First-principles data

MACE-MPA-0 (machine-learned potential) predicts that Ta3NbV2N6 [P3, trigonal] has a unit-cell volume (12 atoms) of 128.9 Å³ and a volume per atom of 10.74 Å³.